First-principles data

We ran DFT (r2SCAN) on the Zn-Cu compound Zn$_{3}$Cu (space group No. 194) and found that its cell volume V (8 atoms) is 105.3 Å³.
When the In-Au-Ag compound In$_{2}$AuAg (space group No. 225) is calculated with r²SCAN+SOC, the cell volume (Z = 4) is 328.2 Å³.
We ran r²SCAN+SOC on La$_{2}$Ge$_{2}$Se (space group No. 166) and found that its cell volume V (hexagonal axes) is 391.1 Å³ and its number of atoms in the cell is 15.
We ran DFT-PBEsol on Chevrel-phase NdMo$_{6}$S$_{8}$ and found that its volume of the unit cell (hexagonal axes, Z = 3) is 798.4 Å³.
When Zr2W (space group Cmmm) is calculated with DFT (LDA), the unit-cell volume is 227.4 Å³, the number of atoms in the cell is 12 and the volume per atom is 18.95 Å³.
We ran BLYP on Mg4PtCu (space group I422) and found that its volume of the unit cell (Z = 2) is 226.3 Å³ and its volume per atom is 18.85 Å³.
We ran DFT-PBEsol on Pb3SrTa2O9 (space group P-3m1) and found that its volume of the unit cell (Z = 1) is 233.0 Å³.
We ran DFT (r2SCAN) on ZnPb$_{2}$S$_{2}$Se (space group No. 5) and found that its volume of the unit cell is 305.0 Å³, its number of atoms in the cell is 12 and its volume per atom is 25.42 Å³.
When Sr3Mg2As2Te2 (space group R-3m) is calculated with r²SCAN+rVV10, the unit cell volume (hexagonal axes) is 810.0 Å³ and the number of formula units Z is 3.
We ran BLYP on GeSiC$_{2}$ (space group No. 160) and found that its unit cell volume (hexagonal axes) is 141.6 Å³, its number of formula units Z is 3 and its volume per atom is 11.80 Å³.
When CuInTeS (space group No. 9) is calculated with PET-OMAD-S (machine-learned potential), the unit cell volume (Z = 4) is 397.2 Å³.
When α-Hf is calculated with DFT (r2SCAN), the cell volume (2 atoms) is 44.70 Å³.
We ran DFT (r2SCAN) on scandium yttrium aluminum oxide (ScY$_{2}$AlO$_{6}$) (space group No. 12) and found that its unit cell volume (Z = 2) is 225.5 Å³.
We ran OFR2 on the Rh-Ga compound Rh$_{3}$Ga (space group No. 225) and found that its cell volume V (Z = 4) is 221.9 Å³.
When MgNi9Al2 (space group P4/mmm) is calculated with DFT (r2SCAN), the cell volume V is 134.5 Å³ and the number of atoms in the cell is 12.
We ran PET-OMAD-S (machine-learned potential) on MgZnSSe (space group No. 156) and found that its cell volume V is 89.81 Å³, its number of formula units Z is 1 and its volume per atom is 22.45 Å³.